Calculated properties

- NaRbGeF₆ (No. 149): r²SCAN number of electrons in occupied 4p states per Rb atom 6.0, occupied Rb 4p band centre relative to the VBM -6.08 eV, number of electrons in occupied 4s states per Ge atom 0.5, occupied Ge 4s band centre relative to the VBM -5.97 eV, number of electrons in occupied 4p states per Ge atom 0.7, occupied Ge 4p band centre relative to the VBM -3.22 eV
- Ag2AuSbS4 (Pmn21): r²SCAN number of electrons in occupied 4d states per Ag atom 9.8, occupied Ag 4d band centre relative to the VBM -3.15 eV, number of electrons in occupied 5d states per Au atom 9.6, occupied Au 5d band centre relative to the VBM -3.21 eV, number of electrons in occupied 5s states per Sb atom 1.4, occupied Sb 5s band centre relative to the VBM -11.03 eV
- SnLa₄Sb₂Te (No. 119): r2SCAN+rVV10 number of electrons in occupied 5d states per La atom 2.0, centre of gravity of the occupied La 5d states with respect to the Fermi energy -2.12 eV, number of electrons in occupied 4f states per La atom 0.1, centre of gravity of the occupied La 4f states with respect to the Fermi energy -1.45 eV, number of electrons in occupied 5s states per Sn atom 1.4, centre of gravity of the occupied Sn 5s states with respect to the Fermi energy -6.46 eV
- LaPtGa (Pnma): r²SCAN number of electrons in occupied 4s states per Ga atom 1.2, centre of gravity of the occupied Ga 4s states with respect to the Fermi energy -6.45 eV, number of electrons in occupied 4p states per Ga atom 2.0, centre of gravity of the occupied Ga 4p states with respect to the Fermi energy -2.70 eV